DFT results

CaWBO₅ (space group C2/c) by r²SCAN+U -> density 5.99 g/cm³
BaPdPbSi2 (space group I4mm) by OFR2 -> formation energy -0.43 eV per atom
Sr₇Sn₃O₂ (space group Cmmm) by DFT (r2SCAN) -> colour CIELAB (L*) 67, colour CIELAB (a*) -2, colour CIELAB (b*) 5, colour CIELAB (C*) 5
Li₂Fe₂W₃O₁₂ (space group Pbcn), (1 0 0) slab by DFT (r2SCAN) -> adsorption energy of H2O by the try's functional -0.60 eV